First-principles data

According to r²SCAN+rVV10, LaInTe2 in Amm2 has a gap slope with pressure of -15.6 meV/GPa, a calculated gap slope with log volume of 0.81 eV, a calculated least direct gap slope with log volume of 0.00 eV and a hydrostatic bulk modulus of 51.9 GPa. At the r²SCAN+U level, BaLaMnO4 in Pnma shows a gap slope with pressure of 17.7 meV/GPa, a calculated gap slope with log volume of -2.23 eV, a calculated least direct gap slope with log volume of -1.96 eV, a log moment slope with log volume of 0.20 and a hydrostatic bulk modulus of 126 GPa. According to r²SCAN+U, AgBiNiF6 in P-31c has a gap slope with pressure of -74.5 meV/GPa, a calculated gap slope with log volume of 2.51 eV, a calculated least direct gap slope with log volume of 2.66 eV, a log moment slope with log volume of 0.01 and a hydrostatic bulk modulus of 33.7 GPa. At the r²SCAN+rVV10 level, C16H17N in P2_1 shows a gap slope with pressure of -133 meV/GPa, a calculated gap slope with log volume of 1.31 eV, a calculated least direct gap slope with log volume of 1.31 eV and a hydrostatic bulk modulus of 9.8 GPa.